Simulation summary

Calculations on CsFeO(SO4) in P2_1 with r²SCAN yield a largest atomic moment of 3.50 μB, a magnetisation of 0.00 T and a lead of parallel spins over the best other order of -364 meV per magnetic atom. Calculations on Sn in Cmce with LDA yield a density of states within about 0.4 eV of the Fermi level of 0.568 states/eV per atom.